We ran r²SCAN on TaW7 (space group Im-3m, No. 229) and found that its nearest neighbours (Ta–W) is 2.75 Å and its nearest neighbours (W–W) is 2.75 Å.

We ran r²SCAN on YAu6Sn (space group C2/m, No. 12) and found that its states at the Fermi level per eV per atom of its element (Y 4d) is 0.43, its states at the Fermi level per eV per atom of its element (Au 5d) is 0.054, its states at the Fermi level per eV per atom of its element (Sn 5s) is 0.071 and its states at the Fermi level per eV per atom of its element (Sn 5p) is 0.33.

When C_N in c-boron nitride is calculated with HSE06 (remark: shallow levels aren't counted), the highest stable charge is 1 e and the lowest stable charge is -1 e.

When N_Se in ordered Mg0.5Zn0.5Se (space group Cm, No. 8) (Wyckoff site 2a, (x, y, z) = (0.44, 0, 0.8), atomic chemical potentials minimizing the defect formation energy) is calculated with r²SCAN+rVV10 with HSE06 band edges (remark: further charges may be stable), the formation energy with Fermi level at valence band top (charge +1) is 3.07 eV, the formation energy with Fermi level at valence band top (charge 0) is 2.49 eV and the formation energy with Fermi level at valence band top (charge -1) is 2.98 eV.

We ran a dielectric-dependent hybrid + spin-orbit coupling on the PbSnO3/BaZr0.75Sn0.25O3 interface on BaZr0.75Sn0.25O3(001) and found that its hole barrier from the first layer into the second is 0.748 eV, its calculated first layer's gap is 2.830 eV and its calculated second layer's gap is 5.434 eV.

When YHfAl6 (space group P-6m2, No. 187) is calculated with PBEsol, the formation energy is -0.37 eV/atom.

We ran r²SCAN on BaMg2Pb2 (space group P4/nmm, No. 129) (remark: metallic, and in good metals electrons carry most of the heat) and found that its electronic thermal conductivity by Wiedemann Franz at 300 K is 32 W/(m K), its bulk over shear modulus is 1.82, its longitudinal sound speed is 3.11 km/s, its transverse sound speed is 1.75 km/s, its mean sound speed is 1.95 km/s, its Debye temperature is 186 K and its minimum lattice thermal conductivity is 0.38 W/(m K).

We ran r²SCAN on YCu3S3 (space group R-3, No. 148) and found that its elastic constant (C11) is 145 GPa, its elastic constant (C12) is 56.1 GPa, its elastic constant (C13) is 49.3 GPa, its elastic constant (C33) is 154 GPa, its elastic constant (C44) is 30.1 GPa and its elastic constant (C14) is 1.2 GPa.